| Compound | Space group | System | Theory | Bi solution enthalpy [eV] | Enthalpy of solution of Bi at saturation [eV] | Bi-induced volume change per dopant atom [Å^3] |
|---|---|---|---|---|---|---|
| Mo3Si4 | I4/mmm | dilute Bi solute | PBEsol | 2.84 | 2.84 | 12.4 |